Simulation summary

As1 Ir1 Sc1 (Pnma, orthorhombic)
functional: GGA-PBE
unit cell volume (Z = 4): 200.5 Å³

Rb4SnO4 (P-421c)
functional: r²SCAN
unit cell volume: 397.8 Å³
number of atoms in the cell: 18